First-principles data

Within r2SCAN+rVV10, RaGa2Se4 (space group Cccm) is found to have a formation energy of -1.2 eV per atom.
Within r2SCAN+U, KFe3(CO3)4 (space group C2) is found to have a formation energy of -1.6 eV per atom.
Within r²SCAN, Zr4RuIr3 (space group I4/mmm) is found to have a formation energy of -0.8 eV per atom.
Ba4B11O20F (space group Cmc21) was studied in PBE+D3, where its formation energy equals -2.7 eV per atom.
CaCrOsP2 (space group I-4m2) was studied in r²SCAN, where its formation energy equals -0.8 eV per atom.
Within LDA, Mg2CdGeO4 (space group Cm) (remark: doubtful: it includes the strain energy of another functional's geometry) is found to have a formation energy of -2.0 eV per atom.
Within r²SCAN, Mo4Cr2Ge3C3 (space group C2/c) is found to have a formation energy of 0.0 eV per atom.
K3AsP2 (space group C2/c) was studied in MACE-MPA-0+D3(BJ) (machine-learned potential), where its formation energy equals -0.3 eV per atom.
Within r2SCAN+U, Sr3FeScO6 (space group R-3c) is found to have a formation energy of -3.0 eV per atom.
GaSe3 (space group Cmcm) was studied in rev-vdW-DF2, where its formation energy equals -0.1 eV per atom.
Within r²SCAN, Hf2ZrNbN4 (space group P2/m) is found to have a formation energy of -1.7 eV per atom.
Within r²SCAN, MgSc8In22TcS48 (space group R3) is found to have a formation energy of -1.1 eV per atom.
Within PET-OMAD-S (machine-learned potential), Au2HgSnSSe3 (space group Cm) is found to have a formation energy of -0.1 eV per atom.
Within r²SCAN, Ca4Ti3O10 (space group Pbca) is found to have a formation energy of -3.4 eV per atom. In the lab, it shows a formation enthalpy of -5671.7 kJ/mol (298 K).
Within r²SCAN, SrGaAsO (space group P6_3mc) is found to have a formation energy of -1.8 eV per atom.
Ba3Mn2O8 (barium manganate(V)) (space group R-3m) was studied in r2SCAN+U, where its formation energy equals -2.5 eV per atom.
Within r²SCAN, YScO2Se (space group P21/m) is found to have a formation energy of -3.3 eV per atom.
Within r²SCAN, Ag2CdO4 (space group I41/amd) is found to have a formation energy of -0.3 eV per atom.
Hf4Pt3Ag (space group Pm) was studied in HSE, where its formation energy equals -0.9 eV per atom.
siderite (FeCO3) (space group R-3c) was studied in RPBE, where its formation energy equals -1.1 eV per atom. Experimentally, it has a formation enthalpy of -740.6 kJ/mol (298 K).
Within rVV10, HfZrSe2Te2 (space group C2/m) is found to have a formation energy of -1.0 eV per atom.
Pb2HfZrO6 (space group Cm) was studied in r²SCAN, where its formation energy equals -2.7 eV per atom.
Within r2SCAN+rVV10, C30H34N8O8 (space group P-1) is found to have a formation energy of -0.2 eV per atom.
K2MgCdSb2 (space group P-4m2) was studied in r2SCAN+rVV10, where its formation energy equals -0.6 eV per atom.
Within r2SCAN+rVV10, CdAlSiAs3 (space group Cm) is found to have a formation energy of -0.3 eV per atom.
DyFe5P3 (space group Pnma) was studied in r²SCAN, where its formation energy equals -0.6 eV per atom.
Ni6CuZn2 (space group C2/m) was studied in r²SCAN, where its formation energy equals -0.1 eV per atom.
CdTeAt (space group C2/m) was studied in r2SCAN+rVV10, where its formation energy equals -0.4 eV per atom.
WReS2Se2 (space group P3m1) was studied in mBEEF (remark: doubtful: it includes the strain energy of another functional's geometry), where its formation energy equals -0.3 eV per atom.
TlU2O6 (space group Imma) was studied in r2SCAN+U, where its formation energy equals -2.9 eV per atom.
Within r²SCAN, Pd5Sb3 (space group C2/c) is found to have a formation energy of -0.4 eV per atom.
Within r²SCAN, HgGa2O4 (space group Fd-3m) is found to have a formation energy of -1.6 eV per atom.